Computed values

| formula | symmetry | method | result |
|---|---|---|---|
| Hf4AuC2S | P-6m2 | DFT-r2SCAN | unit cell volume 125.1 Å³; number of formula units Z 1 |
| CAs2O5 | P213 | r2SCAN+rVV10 | cell volume V (32 atoms) 480.6 Å³ |
| GaLa3 | P4/mmm, no. 123 | DFT-r2SCAN | conventional cell volume (4 atoms) 127.8 Å³ |
| BiZnSrNa | F-43m, no. 216 | vdW-DF2 | unit cell volume (16 atoms) 521.3 Å³ |
| Al3CuNi2 | Cmmm, no. 65 | DFT-HSE06 | volume of the conventional unit cell (Z = 2) 146.3 Å³; volume per atom 12.19 Å³ |
| Al2Cu3Ag2 | C2/m, no. 12 | DFT-PBEsol | unit cell volume (14 atoms) 192.4 Å³ |
| WTaS3Se | P3m1, no. 156 | DFT (LDA) | cell volume V (6 atoms) 110.4 Å³ |
| VS2IBr | P-1, no. 2 | r2SCAN+D3(BJ) | unit-cell volume (Z = 2) 248.2 Å³ |
| Cs3PS3 | P213, no. 198 | HSEsol | unit cell volume (Z = 4) 1019 Å³ |
| Ir3Si4 | R-3m | DFT-r2SCAN | volume of the conventional unit cell (hexagonal axes, 21 atoms) 320.9 Å³ |
| NbTi3C2 | R-3m, no. 166 | DFT-r2SCAN | cell volume V (hexagonal axes, Z = 6) 484.0 Å³; volume per atom 13.44 Å³ |
| In2Ge2S7 | Fd-3m | DFT-PBEsol | cell volume (Z = 8) 1780 Å³ |
| CrNbP3 | Cm, no. 8 | r2SCAN+rVV10 | volume of the unit cell (20 atoms) 297.8 Å³ |
| MgCd2S2Te | I-4m2, no. 119 | DFT-r2SCAN | volume of the conventional unit cell 328.0 Å³; number of atoms in the cell 12 |
| L12 TiZn3 | Pm-3m | DFT-PBE | unit-cell volume 59.85 Å³; number of formula units Z 1; volume per atom 14.96 Å³ |
| TlIn3S4 | I-42m | DFT-r2SCAN | unit-cell volume 414.4 Å³; number of formula units Z 2 |
| Mg3STe2 | Imm2, no. 44 | rMS-RPBEl | unit cell volume (12 atoms) 367.6 Å³ |
| PaYAs3 | P4/nmm, no. 129 | DFT-r2SCAN | volume of the conventional unit cell 229.1 Å³; number of atoms in the cell 10 |
| Na3LaSb2 | I-42d | r2SCAN+rVV10 | unit cell volume (24 atoms) 819.6 Å³ |
| Sn2Al3RuSc3 | P-62m, no. 189 | SevenNet-l3i5 (machine-learned potential) | volume of the conventional unit cell (9 atoms) 175.2 Å³ |
| GaAlLi2Se2Te2 | P1, no. 1 | PET-OMAD-S (machine-learned potential) | volume of the conventional unit cell 414.7 Å³; number of formula units Z 2; volume per atom 25.92 Å³ |
| ScRhAu2 | P4/mmm | PET-MAD-S 1.6 (machine-learned potential) | volume of the unit cell (Z = 1) 66.66 Å³; volume per atom 16.67 Å³ |
| B3AlP3As | P3m1, no. 156 | DFT-PBEsol | unit cell volume 112.3 Å³; number of atoms in the cell 8; volume per atom 14.04 Å³ |
| Zr2MgSc9 | P4/mmm, no. 123 | DFT-r2SCAN | volume of the conventional unit cell (12 atoms) 293.3 Å³ |